Calculated properties

Crystal & Space group & Case & Functional & Formation energy of the most stable exchange antisite pair [eV] \\
\hline
rubidium hafnium telluride Rb$_{2}$HfTe$_{3}$ & P2$_{1}$/c & elements: metals & r2SCAN+rVV10 & 2.13 \\